{"formula": "cubic Ba2As7I", "sg": "P213, cubic", "xc": "r2SCAN", "unit cell volume (Z = 4) [Å³]": 1230}
{"formula": "cubic MnNi2P", "sg": "Fm-3m, cubic", "xc": "r2SCAN", "unit cell volume [Å³]": 180.9, "number of formula units Z": 4, "volume per atom [Å³]": 11.31}
{"formula": "cubic TiSi", "sg": "Fm-3m, cubic", "xc": "PBEsol", "unit cell volume (Z = 4) [Å³]": 127.9}
{"formula": "rhombohedral MgMn2F6", "sg": "R3, rhombohedral", "xc": "r²SCAN+U", "unit cell volume (hexagonal axes, Z = 3) [Å³]": 364.2}
{"formula": "tetragonal LaIrZnSnGe", "sg": "P4/nmm, tetragonal", "xc": "r2SCAN", "unit cell volume [Å³]": 212.4, "number of atoms in the cell": 10, "volume per atom [Å³]": 21.24}
{"formula": "NaBi(IO3)4", "sg": "Cc", "xc": "r²SCAN+rVV10", "unit cell volume (144 atoms) [Å³]": 2203}
{"formula": "B2 ZrRu", "xc": "LDA", "unit cell volume [Å³]": 33.22, "number of atoms in the cell": 2}
{"formula": "Rb2VO3", "sg": "Cmce", "xc": "r²SCAN+U", "unit cell volume [Å³]": 934.1, "number of atoms in the cell": 48}
{"formula": "tetragonal Pb2TiNbO6", "sg": "P4/mmm, tetragonal", "xc": "PBEsol", "unit cell volume [Å³]": 126.4, "number of formula units Z": 1}
{"formula": "tetragonal Na2RaAs2", "sg": "I4/mmm, tetragonal", "xc": "HSE06", "unit cell volume [Å³]": 280.6, "number of formula units Z": 2, "volume per atom [Å³]": 28.06}
{"formula": "rhombohedral SnGe3S2Se2", "sg": "R3m, rhombohedral", "xc": "PET-OMAD-S (machine-learned potential)", "unit cell volume (hexagonal axes) [Å³]": 521.8, "number of atoms in the cell": 24, "volume per atom [Å³]": 21.74}
{"formula": "hcp Sc", "xc": "PBEsol", "unit cell volume (2 atoms) [Å³]": 47.32}